Computed values

[rev-vdW-DF2] GaAl3AsSb3 in Amm2, no. 38: cell volume V = 456.9 Å³, number of formula units Z = 2
[r2SCAN+rVV10] Cs2K3NiAs2 in P63/mmc: cell volume V (16 atoms) = 572.5 Å³
[r²SCAN] CV2 in P-3m1, no. 164: conventional cell volume (3 atoms) = 32.55 Å³, volume per atom = 10.85 Å³
[HSE06] CsBr2 in I4/mmm, no. 139: unit-cell volume = 582.2 Å³, number of atoms in the cell = 12
[SevenNet-0 (machine-learned potential)] YTaO4 in Cmmm, no. 65: volume of the conventional unit cell = 164.3 Å³, number of formula units Z = 2
[rVV10] WMoSe4 in Cm, no. 8: volume of the conventional unit cell = 256.2 Å³, number of formula units Z = 2
[r2SCAN+U] KLuMnWO6 in P21, no. 4: unit-cell volume (20 atoms) = 248.6 Å³
[PET-OMat-S (machine-learned potential)] BaMg2Au3 in P4/mmm, no. 123: unit cell volume = 134.1 Å³, number of atoms in the cell = 6
[HSE06] OsNi6Cu in P4/mmm, no. 123: unit cell volume = 88.12 Å³, number of atoms in the cell = 8
[r²SCAN] Mg3Ag3Zn2 in Immm, no. 71: unit cell volume (16 atoms) = 273.7 Å³
[GFN1-xTB (tight binding)] PtS2 in P-3m1: unit cell volume (3 atoms) = 48.50 Å³
[PBE+D3(BJ)] Hf2TiS3Se3 in P3m1, no. 156: cell volume V = 196.2 Å³, number of atoms in the cell = 9
[PBE] ZrWN2 in P-6m2, no. 187: volume of the conventional unit cell = 51.67 Å³, number of atoms in the cell = 4
[r2SCAN+rVV10] Li11Sr3 in Immm, no. 71: unit cell volume (28 atoms) = 814.0 Å³
[r²SCAN] Cd2B9N9 in P2/m, no. 10: unit cell volume (Z = 4) = 896.8 Å³
[r²SCAN] YScMnNiIr in P21/m, no. 11: unit-cell volume = 182.1 Å³, number of atoms in the cell = 10
[PBE] ordered Cs0.5Rb0.5Br in P-3m1, no. 164: unit cell volume (4 atoms) = 186.8 Å³, volume per atom = 46.69 Å³
[HISS] c-Si: unit-cell volume = 159.4 Å³, number of atoms in the cell = 8
[PBE+U] Y2CrFeO6 in P21/c, no. 14: unit-cell volume (Z = 2) = 229.2 Å³
[r2SCAN+D3(BJ)] SnGeO3 in Cmcm: unit cell volume = 252.5 Å³, number of formula units Z = 4
[r²SCAN] Zr6AlO in R-3, no. 148: conventional cell volume (hexagonal axes) = 475.4 Å³, number of formula units Z = 3, volume per atom = 19.81 Å³
[LDA] Pb2CdSnTe4 in P2/m, no. 10: cell volume = 241.8 Å³, number of formula units Z = 1
[r2SCAN+rVV10] PtSi2O6 in P-1, no. 2: cell volume = 221.9 Å³, number of formula units Z = 2, volume per atom = 12.33 Å³
[PET-OMat-S (machine-learned potential)] HfCuGe in P63/mmc, no. 194: conventional cell volume (Z = 2) = 97.33 Å³
[HSE06] Cd2C3 in C2/m, no. 12: unit cell volume (10 atoms) = 150.6 Å³
[r²SCAN] ZrNiAl in P63/mmc, no. 194: cell volume V = 94.57 Å³, number of formula units Z = 2, volume per atom = 15.76 Å³
[r²SCAN] Nb2Mn in I4/mcm, no. 140: cell volume V (Z = 4) = 196.3 Å³
[r²SCAN] Hf3Sc2Zn in P4/mmm, no. 123: volume of the unit cell (Z = 1) = 128.3 Å³
[r²SCAN] Sr2AgO2Br in R-3m: unit cell volume (hexagonal axes) = 419.0 Å³, number of atoms in the cell = 18
[LDA] B1 InP: volume of the unit cell (Z = 4) = 158.5 Å³
[PET-OMat-S (machine-learned potential)] Ag2GeSeTe2 in Cmc21, no. 36: unit cell volume = 726.2 Å³, number of formula units Z = 4, volume per atom = 30.26 Å³
[r²SCAN] BaAg2GeS4 in I-42m, no. 121: unit cell volume (16 atoms) = 379.2 Å³